HSE gives a chemically disordered alloy of ZnIn1.5Al0.5Te4 [I-4] a calculated band gap with spin-orbit coupling of 1.63 eV and a calculated gap bowing of 0.22 eV.

HSE06 + SOC gives p-type transport in Y3BiO7 [Cmcm] a Seebeck coefficient at 900 K (doping 1e+18 per cm³) of 745 μV/K, a Seebeck coefficient at 900 K (doping 1e+19 per cm³) of 547 μV/K, a Seebeck coefficient at 900 K (doping 1e+20 per cm³) of 350 μV/K and a Seebeck coefficient at 900 K (doping 1e+21 per cm³) of 166 μV/K.